Calculated properties

| crystal | symmetry | theory | heat of formation [eV per atom] |
|---|---|---|---|
| Pt2Mg2Y | No. 139 | DFT-r2SCAN | -0.93 |
| AlZn2Ag | No. 166 | DFT-PBEsol | -0.02 |